DFT results

cubic Ba2BiTaO6 by DFT-r2SCAN => number of 5p electrons per barium atom in filled states 5.9, centre of gravity of the occupied Ba 5p states with respect to the top of the valence band -12.57 eV, number of 6s electrons per bismuth atom in filled states 1.7, centre of gravity of the occupied Bi 6s states with respect to the top of the valence band -8.31 eV, number of 6p electrons per bismuth atom in filled states 1.3, centre of gravity of the occupied Bi 6p states with respect to the top of the valence band -5.10 eV
Mg1 O20 Ru4 Sr10 [I4/m, tetragonal] by DFT-r2SCAN => number of 4d electrons per ruthenium atom in filled states 5.7, centre of gravity of the occupied Ru 4d states with respect to the top of the valence band -4.52 eV, number of 2p electrons per oxygen atom in filled states 5.1, centre of gravity of the occupied O 2p states with respect to the top of the valence band -3.41 eV
Bi1 Os1 Se1 [P2_1/c, monoclinic] by DFT-r2SCAN => number of 4p electrons per selenium atom in filled states 4.2, centre of gravity of the occupied Se 4p states with respect to the top of the valence band -4.56 eV
La1 Ni1 Y2 [Cmcm, orthorhombic] by DFT-r2SCAN => number of 5d electrons per lanthanum atom in filled states 2.5, lanthanum 5d band centre (filled states only, Fermi level at zero) -1.32 eV, number of 4f electrons per lanthanum atom in filled states 0.1, lanthanum 4f band centre (filled states only, Fermi level at zero) -1.11 eV, number of 4d electrons per yttrium atom in filled states 2.0, yttrium 4d band centre (filled states only, Fermi level at zero) -1.30 eV
Ca3 Ge3 In2 [Cmcm, orthorhombic] by DFT-r2SCAN => number of 4p electrons per germanium atom in filled states 3.4, germanium 4p band centre (filled states only, Fermi level at zero) -2.51 eV
N7 Pa3 Pu1 [Cmcm, orthorhombic] by DFT-r2SCAN => number of 6d electrons per protactinium atom in filled states 1.8, centre of gravity of the occupied Pa 6d states with respect to the top of the valence band -3.63 eV, number of 5f electrons per protactinium atom in filled states 1.5, centre of gravity of the occupied Pa 5f states with respect to the top of the valence band -2.06 eV, number of 6d electrons per plutonium atom in filled states 1.7, centre of gravity of the occupied Pu 6d states with respect to the top of the valence band -3.68 eV
Ni5 Sb1 Sc1 [P4/mmm, tetragonal] by DFT-r2SCAN => number of 3d electrons per scandium atom in filled states 2.0, scandium 3d band centre (filled states only, Fermi level at zero) -2.62 eV, number of 3d electrons per nickel atom in filled states 8.9, nickel 3d band centre (filled states only, Fermi level at zero) -1.94 eV, number of 5s electrons per antimony atom in filled states 1.6, antimony 5s band centre (filled states only, Fermi level at zero) -10.53 eV
Ge1 Nd1 Si1 [Imma, orthorhombic] by DFT-r2SCAN => number of 5d electrons per neodymium atom in filled states 2.3, neodymium 5d band centre (filled states only, Fermi level at zero) -2.74 eV, number of 4s electrons per germanium atom in filled states 1.4, germanium 4s band centre (filled states only, Fermi level at zero) -8.83 eV, number of 4p electrons per germanium atom in filled states 2.7, germanium 4p band centre (filled states only, Fermi level at zero) -3.60 eV